Simulation summary

r²SCAN+rVV10 with HSE06 band edges gives the ZnSe(111)B [F-43m]/SnSe(100) [Pnma] heterojunction, coincidence cell 2 a valence offset (film less substrate) of -0.414 eV and a conduction offset (film less substrate) of 0.944 eV.
r²SCAN+rVV10 with HSE06 band edges gives the KMgF3(100) [Pm-3m]/BiOBr(001) [P4/nmm] heterojunction, coincidence cell 2 a valence offset (film less substrate) of -1.66 eV and a conduction offset (film less substrate) of 5.35 eV.
r²SCAN+rVV10 with HSE06 band edges predicts that the SrCO3(001) [Pnma]/Ba3V2O8(0001) [R-3m] heterojunction has a valence offset (film less substrate) of -0.271 eV and a conduction offset (film less substrate) of 0.790 eV.
r²SCAN+rVV10 with HSE06 band edges predicts that the BiInO3(010) [Pna21]/ZnTe(110) [F-43m] heterojunction has a valence offset (film less substrate) of -1.67 eV.
r²SCAN+rVV10 with HSE06 band edges predicts that the SiC2N4(100) [Pn-3m]/SiO2(001) [I-42d] heterojunction has a valence offset (film less substrate) of 2.50 eV and a conduction offset (film less substrate) of 0.24 eV.
r²SCAN+rVV10 with HSE06 band edges gives the AlInP2(001) [P-4m2] [zincblende (100)]/LaOCl(001) [P4/nmm] heterojunction a valence offset (film less substrate) of 2.48 eV and a conduction offset (film less substrate) of -0.931 eV.
r²SCAN+rVV10 with HSE06 band edges predicts that the PrOBr(001) [P4/nmm]/NdSF(001) [P4/nmm] heterojunction (remark: 4f levels left out) has a valence offset (film less substrate) of -0.99 eV and a conduction offset (film less substrate) of 2.34 eV.
r²SCAN+rVV10 with HSE06 band edges gives the CaCl2(010) [Pnnm]/Bi4Si3O12(110) [I-43d] heterojunction a valence offset (film less substrate) of -0.263 eV and a conduction offset (film less substrate) of 1.95 eV.
r²SCAN+rVV10 with HSE06 band edges predicts that R-3m CaCN2(01-12) on Pmc21 AlInN2(100) [wurtzite (11-20)] has a valence offset (film less substrate) of -0.73 eV and a conduction offset (film less substrate) of 1.61 eV.
r²SCAN+rVV10 with HSE06 band edges gives Fd-3m Si(111) on P41212 TeO2(110) a valence offset (film less substrate) of 2.20 eV and a conduction offset (film less substrate) of -0.81 eV.
r²SCAN+rVV10 with HSE06 band edges predicts that the ScVO4(110) [I41/amd]/LaInO3(110) [Pnma] heterojunction has a valence offset (film less substrate) of -1.19 eV and a conduction offset (film less substrate) of -1.40 eV.
r²SCAN+rVV10 with HSE06 band edges gives the PbS(100) [Fm-3m]/6H SiC(10-10) heterojunction a valence offset (film less substrate) of 1.26 eV.